With r2SCAN+rVV10, we obtain for tantalum oxide trifluoride (P-1) a unit cell volume (20 atoms) of 265.2 Å³.
Calculations on rock-salt SnSe (Fm-3m) with AM05 yield a unit cell volume (Z = 4) of 217.5 Å³.